{"compound": "tetragonal In2EuSiGe", "space_group": "I4mm", "method": "r2SCAN meta-GGA", "remark": "another spin order may be lower", "magnetic moment [μB per formula unit]": 6.98}
{"compound": "TiIrBr6", "space_group": "C2", "method": "r2SCAN+rVV10", "remark": "another spin order may be lower", "net magnetic moment [μB per formula unit]": 1.00}
{"compound": "VSn2S2Se4", "space_group": "C2/m", "method": "r2SCAN meta-GGA", "remark": "another spin order may be lower", "magnetic moment [μB per formula unit]": 1.22}
{"compound": "orthorhombic Au2O3", "space_group": "Fdd2", "method": "HSE06 hybrid DFT", "magnetic moment [μB/formula unit]": 0.00}